DFT results

According to r²SCAN+rVV10, Hg3HfSe2Cl6 in P21/c has an electron effective mass of 0.96 electron masses.